{"compound": "CaRuO4", "space_group": "Pbcn, No. 60", "method": "r2SCAN", "magnetization M [μB per atom]": 0.00}
{"compound": "Ag2Be9S10", "space_group": "P-4m2, No. 115", "method": "r2SCAN", "magnetization M [μB per atom]": 0.00}
{"compound": "NdNiO2", "space_group": "P4/mmm, No. 123", "method": "PBEsol+U+SOC", "magnetization M [μB per atom]": 0.78}
{"compound": "Fe2Pd3Zn", "space_group": "P4/mmm, No. 123", "method": "WC", "magnetization M [μB per atom]": 1.11}
{"compound": "Mo2S3", "space_group": "P21/m", "method": "optB86b-vdW", "magnetization M [μB per atom]": 0.00}
{"compound": "La3YMn4Si4", "space_group": "P4mm, No. 99", "method": "r2SCAN", "magnetization M [μB per atom]": 0.00}
{"compound": "BaFe2AsP", "space_group": "I4mm, No. 107", "method": "r2SCAN", "magnetization M [μB per atom]": 0.00}
{"compound": "SrCr2As2", "space_group": "P-3m1", "method": "r2SCAN", "magnetization M [μB per atom]": 0.00}
{"compound": "MnCo2Ga3", "space_group": "P4/mmm, No. 123", "method": "r2SCAN", "magnetization M [μB per atom]": 0.00}
{"compound": "RbZnSb", "space_group": "P-6m2, No. 187", "method": "r2SCAN+rVV10", "magnetization M [μB per atom]": 0.00}
{"compound": "double perovskite Sr2YbRuO6", "method": "r2SCAN", "magnetization M [μB per atom]": 0.00}
{"compound": "Ag3PtSbTe4", "space_group": "P21/c, No. 14", "method": "r2SCAN+rVV10", "magnetization M [μB per atom]": 0.00}
{"compound": "K4IrO4", "space_group": "C2/m, No. 12", "method": "r2SCAN", "magnetization M [μB per atom]": 0.00}
{"compound": "Ca2TaVO6", "space_group": "P-1, No. 2", "method": "r2SCAN+U", "magnetization M [μB per atom]": 0.00}
{"compound": "FeWO3F2", "space_group": "Cmcm, No. 63", "method": "r2SCAN+U", "magnetization M [μB per atom]": 0.00}
{"compound": "TlPuVO6", "space_group": "C2, No. 5", "method": "r2SCAN+U", "magnetization M [μB per atom]": 0.22}
{"compound": "NaPbMgInSe4", "space_group": "Imma, No. 74", "method": "r2SCANh", "magnetization M [μB per atom]": 0.00}
{"compound": "Co2Si(P2O7)2", "space_group": "C2/c, No. 15", "method": "r2SCAN+U", "magnetization M [μB per atom]": 0.00}
{"compound": "Rb3Cu2NiBr8", "space_group": "P21/m", "method": "r2SCAN+U+rVV10", "magnetization M [μB per atom]": 0.07}
{"compound": "Sc3ZnC", "space_group": "Imma, No. 74", "method": "r2SCAN", "magnetization M [μB per atom]": 0.00}
{"compound": "Gd4B2N5", "space_group": "C2/m, No. 12", "method": "r2SCAN", "magnetization M [μB per atom]": 0.00}
{"compound": "Ga2SbAs3", "space_group": "Cmc21, No. 36", "method": "r2SCAN+rVV10", "magnetization M [μB per atom]": 0.00}
{"compound": "Mo2CrPdN", "space_group": "P4/mmm, No. 123", "method": "HSE06", "remark": "doubtful", "magnetization M [μB per atom]": 0.21}
{"compound": "orthorhombic La2TiO5", "method": "r2SCAN+U", "magnetization M [μB per atom]": 0.00}
{"compound": "RaTl2Po2", "space_group": "R-3m, No. 166", "method": "HSE06+D3", "magnetization M [μB per atom]": 0.00}
{"compound": "EuPt4Ag", "space_group": "F-43m, No. 216", "method": "r2SCAN", "magnetization M [μB per atom]": 1.14}
{"compound": "Ni4Se3S", "space_group": "Pmn21", "method": "r2SCAN", "magnetization M [μB per atom]": 0.00}
{"compound": "NaFePb2O6", "space_group": "R3", "method": "rev-vdW-DF2+U", "magnetization M [μB per atom]": 0.30}
{"compound": "SrCu3O4", "space_group": "Cmmm, No. 65", "method": "r2SCAN", "magnetization M [μB per atom]": 0.00}
{"compound": "MnIn", "space_group": "P6/mmm", "method": "PBEsol+SOC", "magnetization M [μB per atom]": 1.58}
{"compound": "Fe2RuAl3", "space_group": "P4/mmm, No. 123", "method": "HSEsol", "remark": "doubtful: it relaxed to a cell whose proportions differ from the given one's by over 8%", "magnetization M [μB per atom]": 0.82}
{"compound": "RhSeSO8", "space_group": "Cm, No. 8", "method": "vdW-DF", "magnetization M [μB per atom]": 0.09}